Simulation summary

According to HSE, La on Zr's site next to P on Si's site in ZrSiO4 (I41/amd) (remark: some electrons of P_Si(-3) may be the host's own) has a binding energy Eb (Fermi level at the host's own trapped electron's level, positive if bound) of -0.18 eV.
According to r²SCAN+rVV10 with HSE06 band edges, Te_Zn in Zn3TeSe2 (Cc) (site 4a: 0.03 0.41 0.02) has a number of unpaired electrons (q = +2) of 0.00, a number of unpaired electrons (q = +1) of 1, a number of unpaired electrons (q = 0) of 0.00, a number of unpaired electrons (q = -1) of 1 and a number of unpaired electrons (q = -2) of 0.00.